Computed values

At the GGA-PBE level, B₃C₂N₃ (space group R3m, no. 160) shows a magnetic moment of 0.00 μB/formula unit.

According to HSE06, BaPb(BO₃)₂ (space group R3̄, no. 148) has a magnetic moment of 0.00 μB per formula unit.

At the r2SCAN+rVV10 level, RbPbCl₃ (space group Pnma, no. 62) shows a net moment per formula unit of 0.00 μB.

According to vdW-DF-cx, Cu3TaSe4 (space group P-43m) has a net moment m per formula unit of 0.00 μB.

At the PBEsol+SOC level, FeNi₂HgN (space group P4/mmm, no. 123) (remark: another spin order may be lower) shows a magnetic moment of 2.17 μB per formula unit.

According to r2SCAN+U, Tm₂CrSbO₇ (space group Imma, no. 74) (remark: 4f moments left out; the magnetic order is undecided) has a magnetic moment per formula unit of 3.00 μB.

At the GGA-PBEsol level, Cs₇LaIr₆O₂₁ (space group P6₃/mmc, no. 194) shows a total magnetic moment of 0.00 μB per formula unit.

At the r²SCAN level, In₂Mo₃N₆ (space group P6₃/mcm, no. 193) shows a net magnetic moment of 0.00 μB/formula unit.

According to r2SCAN+rVV10, NiTeSe₄ (space group C2/m, no. 12) has a net moment per formula unit of 0.27 μB.

At the optB86b-vdW level, BiTe₂ (space group P3̄m1, no. 164) shows a magnetic moment of 0.00 μB/formula unit.

According to r²SCAN, Sc₁₈Co₈Ga₄GeSi (space group P4/mmm, no. 123) (remark: the magnetic order is undecided) has a magnetic moment per formula unit of 0.00 μB.

According to r²SCAN, Ca₃Hg₃Sb₄ (space group Cmc2₁, no. 36) has a magnetic moment of 0.00 μB per formula unit.

At the r²SCAN level, Ni2MnIn (space group Fm-3m) shows a magnetic moment per formula unit of 4.8 μB.

According to GGA-PBEsol, Ti₅Ag₃ (space group P4/mmm, no. 123) (remark: another spin order may be lower) has a total magnetic moment of 0.66 μB per formula unit.

At the r²SCAN level, Sc₂WB₆ (space group P6₃/mmc, no. 194) shows a total spin moment of 0.00 μB/formula unit.

At the r²SCAN level, Ca₂Mn₂ZnAs₂O₂ (space group I4/mmm, no. 139) shows a magnetic moment of 0.00 μB per formula unit.

At the r²SCAN level, ScGa₃O₆ (space group Pna2₁, no. 33) shows a net magnetic moment of 0.00 μB/formula unit.

At the HSE06 level, ScGeO2N (space group P63/mmc) shows a net moment of 0.00 μB/formula unit.

At the r²SCAN level, Pt₂RhO₆ (space group Pnnm, no. 58) (remark: the magnetic order is undecided) shows a total magnetic moment of 1.00 μB per formula unit.

At the r2SCAN+rVV10 level, PdSeF (space group P42/mmc) shows a net moment per formula unit of 0.00 μB.

At the PBE+U level, Li₄TiVO₆ (space group C2/c, no. 15) (remark: another spin order may be lower) shows a magnetic moment of 1.00 μB per formula unit.

At the r2SCAN+rVV10 level, InGa₂Sb₃ (space group Cc, no. 9) shows a magnetic moment of 0.00 μB/formula unit.

At the r²SCAN level, MgFeO₂ (space group P4/mmm, no. 123) (remark: another spin order may be lower) shows a total spin moment per formula unit of 3.47 μB.

At the r2SCAN+D3 level, MgPt(OH)6 (space group R3) shows a net magnetic moment of 0.00 μB/formula unit.